{"formula": "HfZr4O", "sg": "C2/c", "xc": "DFT-r2SCAN", "stiffness matrix element C46 [GPa]": -7.8}
{"formula": "Ag2Hf(PO4)2", "sg": "P-3", "xc": "DFT-r2SCAN", "m_n* parallel to the (001) plane [m₀]": 0.65, "electron effective mass along [001] [m₀]": 0.56}
{"formula": "Ca3Ga2Ge3", "sg": "Cmcm", "xc": "DFT-r2SCAN", "ε_2^inter(3 eV)": 17, "ε_2^inter(5 eV)": 7.2}
{"formula": "MgV1.5Cr0.5O4", "sg": "I41/a", "case": "statistically disordered mixed crystal", "xc": "r2SCAN+U", "mixing energy [meV per atom]": 3.8, "regular solution parameter Ω [eV per shared site]": 0.071, "ρ [g/cm³]": 4.26, "departure of the cell volume from Vegard's law (positive if larger) [%]": 0.1}
{"formula": "GeSiTe2", "sg": "R3m", "xc": "DFT-r2SCAN", "net spin moment [Bohr magnetons per atom]": 0.00}
{"formula": "ZrPt2", "sg": "I4/mmm", "xc": "DFT-r2SCAN", "heat of formation [eV per atom]": -1.08}
{"formula": "Cs2LiGaP2", "sg": "Ibam", "xc": "r2SCAN+rVV10", "computed bandgap energy [eV]": 1.59}
{"formula": "NbAs", "sg": "I41md", "case": "under +3.38% shear between [001] and [110]", "xc": "HISS", "ΔE vs. the undeformed cell [meV per atom]": 4.971, "shear stress [GPa]": 3.065}
{"formula": "Al3O3N", "sg": "R-3m", "case": "electron carriers", "xc": "HSE06 + SOC", "thermopower at 900 K for a doping level of 1e+18 cm⁻³ [uV/K]": -512, "thermopower at 900 K for a doping level of 1e+19 cm⁻³ [uV/K]": -316, "thermopower at 900 K for a doping level of 1e+20 cm⁻³ [uV/K]": -138}
{"formula": "Mg2RuO4", "sg": "P4122", "xc": "r2SCAN and PBEsol+U", "highest infrared-active longitudinal optical mode frequency [cm^-1]": 919}
{"formula": "V9Os3Ir2B22", "sg": "P-6m2", "xc": "DFT-r2SCAN", "heat of formation [eV per atom]": -0.61}
{"formula": "melt-quenched amorphous SnInZrZnOx (Sn:In:Zr:Zn = 36:35:17:12)", "xc": "r2SCAN+rVV10", "remark": "a learned potential made the glass", "300 K min. thermal conductivity (Cahill-Pohl) [W/(m K)]": 0.94, "high-T Cahill-Watson-Pohl minimum thermal conductivity [W/(m K)]": 1.1, "longitudinal sound velocity v_l [km s⁻¹]": 5.14, "transverse sound velocity [km s⁻¹]": 2.60}